Calculated properties

At the r²SCAN+rVV10 level, MgAs2Te4 (R-3m) shows a hull distance of 55 meV atom⁻¹, a cohesive energy of the solid of 2.82 eV atom⁻¹, a theoretical density of 5.82 g/cm3 and a DFT+SOC formation energy of -0.250 eV atom⁻¹. According to r²SCAN and HSE06, BaN7Si4Yb (P6_3mc) has a high-frequency dielectric constant ε∞ of 4.73, a refractive index of 2.18, a n_max − n_min of 0.001, a sub-gap reflectivity R of 0.137 and an electronic polarizability volume of 20.4 Å³ per formula unit. According to r2SCAN meta-GGA, Al8Ir2V (Immm) has a formation energy of -0.64 eV atom⁻¹. According to r2SCAN meta-GGA, AlCuHf (Imma) has a 44 component of the elastic stiffness tensor in Voigt notation of 85.8 GPa, a 55 component of the elastic stiffness tensor in Voigt notation of 79.8 GPa and a 66 component of the elastic stiffness tensor in Voigt notation of 84.1 GPa.